Simulation summary

Task: estimate the HSE06 result for Na3TiCl6 (space group P21/c).
Answer: calculated band gap 2.74 eV